First-principles data

[r2SCAN] La2CuAu4Al3 (space group P-4m2): width of the hyperbolic region = 0.00 eV, mean imaginary part of the interband dielectric function from 800 to 2500 nm = 39
[HSE06] Ba2 S3 Zn1(100) slab (space group #62), top layer Ba, then S and S, from the bulk band edges: surface ionization potential = 4.3 eV